Simulation summary

Q: What does PBEsol give for Fe2In [P-3m1] (on the lattice of Fe2Al)?
A: The longitudinal speed of sound in a polycrystal is 6.381 km/s, the transverse speed of sound in a polycrystal is 2.868 km/s and the elastic Debye temperature is 423.2 K.